DFT results

* beta-MoMgO4 [C2/m], H at an interstitial site, optimal growth conditions for forming the defect: r2SCAN with HSE06 band edges formation energy with Fermi level in mid gap 0.41 eV
* Mg2BO3F [Pnma]: r2SCAN Frohlich mass (hole) 12 m_e, Frohlich mass (electron) 0.47 m_e
* V2ZrCaO8 [I-4m2], Nb-for-Zr substitution: r2SCAN with HSE06 band edges transition level below conduction band (+1/0) 0.84 eV, transition level above valence band (0/-1) 3.92 eV, transition level below conduction band (0/-1) 0.06 eV
* Al3In2AsSb4 [R3m]: r2SCAN+D3(BJ) formation energy -0.25 eV per atom
* VIr3 [Pm-3m]: r2SCAN mean Bader charge (V) 1.41 e, mean Bader charge (Ir) -0.47 e
* Au2Ca5 [C2/c], (100) surface plane: r2SCAN+rVV10 surface energy 0.66 J/m²
* C9H7AgN2 [P21]: r2SCAN+rVV10 electron density of states mass 2.3 m_e, effective density of conduction states at 300 K 8.5e+19 per cm³, distance to the next conduction band 0.09 eV, hole mass 13 m_e, hole density of states mass 8.9 m_e, effective density of valence states at 300 K 6.7e+20 per cm³
* Pd6Ba2SiAs [R-3m]: r2SCAN (remark: metallic, and in good metals electrons carry most of the heat) bulk over shear modulus 3.78, longitudinal sound speed 4.01 km/s, transverse sound speed 1.77 km/s, mean sound speed 2.00 km/s, Debye temperature 215 K, minimum lattice thermal conductivity 0.55 W/(m K)
* CePt3 [Pm-3m]: r2SCAN mean Bader charge (Ce) 1.64 e, mean Bader charge (Pt) -0.55 e
* Sn6Mn6Y [P6/mmm]: r2SCAN+DMFT at 600 K with a fixed double counting magnetic ions' share of the states at the poorer edge of the gap by DMFT, taken as 0 if there is no gap or a wide band sets it 0.00 %
* monoclinic ZrO2 [P21/c], C on O's site next to La on Zr's site: HSE06 (remark: the host may rearrange around C_O–La_Zr(+5); C_O–La_Zr(+5) may not be converged) metastable transition level above valence band (+5/+4) 3.04 eV, metastable transition level below conduction band (+5/+4) 2.17 eV
* NbHf4C4 [I4/m]: r2SCAN bulk modulus 213 GPa
* wurtzite CdTe [P63mc], Sb on Te's site: HSE06 (remark: further charges may be stable) transition level above valence band (0/-1) 0.39 eV, transition level below conduction band (0/-1) 1.22 eV; vs experiment: CdTe (F-43m): defect level above the valence band = 0.29 eV (single crystal, for Sb, acceptor, Te site, Hall effect and PL), defect level above the valence band = 0.29 eV (single crystal, for Sb, acceptor, Sb on Te site, high-temperature Hall effect)
* Ga2InMg [Cmcm]: r2SCAN states at the Fermi level per eV per atom of its element (In 5s) 0.15, states at the Fermi level per eV per atom of its element (In 5p) 0.23, states at the Fermi level per eV per atom of its element (Ga 4s) 0.084, states at the Fermi level per eV per atom of its element (Ga 4p) 0.39
* Mn3C [Pnma]: PBEsol+DMFT at 600 K with a fixed double counting magnetic ions' share of the states at the poorer edge of the gap by DMFT, taken as 0 if there is no gap or a wide band sets it 0.00 %
* InAg17Pt9 [R3m], nonmagnetic calculation: r2SCAN formation energy -0.07 eV per atom
* GaCdAgTe3 [Cc]: TASK calculated excess of the least direct gap over the band gap in TASK 0.00 eV
* Tl2Rb3I5 [C2/m], H at an interstitial site: r2SCAN+rVV10 with HSE06 band edges transition level above valence band (+1/0) 1.64 eV, transition level below conduction band (+1/0) 2.17 eV, transition level above valence band (0/-1) 1.80 eV, transition level below conduction band (0/-1) 2.01 eV
* Na2KRb3Br6 [C2/m]: r2SCAN+rVV10 shifted to the HSE06 gap onset of direct absorption at 1 per μm 5.41 eV, calculated onset above band gap 0.02 eV, onset of direct absorption at 10 per μm 6.18 eV, direct absorption at 589 nm 0.00 per μm, efficiency of an ideal solar cell 0.5 μm thick by direct absorption 0.0 %
* GaCo2Ti2 [P4/mbm]: r2SCAN states at the Fermi level per eV per atom of its element (Ti 3d) 0.98, states at the Fermi level per eV per atom of its element (Co 3d) 0.75, states at the Fermi level per eV per atom of its element (Ga 4s) 0.032, states at the Fermi level per eV per atom of its element (Ga 4p) 0.41
* Sn2NiSr [Cmcm]: r2SCAN unscreened plasma energy of free electrons 4.38 eV, least unscreened plasma energy over polarisations 3.84 eV, lowest plasmon 12.47 eV, sunlight absorbed by an opaque piece 47 %, daylight through a 10 nm film 37 %, width of hyperbolic range 0.00 eV
* HfZrRhPd [F-43m]: r2SCAN wavelength (dip in reflectance) 460 nm, reflectance (dip in reflectance) 24 %
* GaP0.0625Sb0.9375/InAs on GaSb(001): HSE06 with spin–orbit coupling electron barrier from the first layer into the second -0.810 eV, hole barrier from the first layer into the second 0.544 eV, calculated first layer's gap 0.529 eV, calculated second layer's gap 0.263 eV
* Mo4GaTe4Se4 [F-43m], (111) surface plane, top layer Mo, then 3 Se, from the bulk band edges: r2SCAN surface ionization energy 3.88 eV
* La12Co6Au [Im-3]: r2SCAN field gradient Vzz (La) -8.81 ×10²¹ V/m², field gradient's asymmetry (La) 0.46, quadrupole coupling size (La) 43.9 MHz, highest NQR line (La) 9.20 MHz, field gradient Vzz (Co) -3.21 ×10²¹ V/m², field gradient's asymmetry (Co) 0.22
* ZrGeO4 [I41/a], conduction electrons: HSE06 with spin–orbit coupling Seebeck coefficient at 900 K (doping 1e+18 per cm³) -770 μV/K, Seebeck coefficient at 900 K (doping 1e+19 per cm³) -572 μV/K, Seebeck coefficient at 900 K (doping 1e+20 per cm³) -373 μV/K, Seebeck coefficient at 900 K (doping 1e+21 per cm³) -178 μV/K
* cubic ScPdSb(100) covered by orthorhombic PtGe2(101): r2SCAN+rVV10 shortest distance across 2.52 Å, interface dipole 0.57 eV
* ZrRh3In2 [Cmmm]: r2SCAN reflectance (450 nm) 44 %, reflectance (550 nm) 44 %, reflectance (633 nm) 46 %, reflectance (650 nm) 46 %
* NiAgTe4 [P2/m]: r2SCAN+rVV10 states at the Fermi level 0.49 per eV per atom
* IrNiScSi2 [I-4m2]: r2SCAN field gradient Vzz (Sc) -0.17 ×10²¹ V/m², field gradient's asymmetry (Sc) 0.14, quadrupole coupling size (Sc) 0.912 MHz, highest NQR line (Sc) 0.195 MHz, field gradient Vzz (Ni) -0.51 ×10²¹ V/m²
* GaIn2F5 [I4mm]: r2SCAN+rVV10 gap slope with pressure -255 meV/GPa, calculated gap slope with log volume 3.98 eV, hydrostatic bulk modulus 15.6 GPa
* TaZrSe2Te2 [P-3m1], P = 0.5 GPa: rVV10 density of states within about 0.2 eV of the Fermi level 0.509 states/eV per atom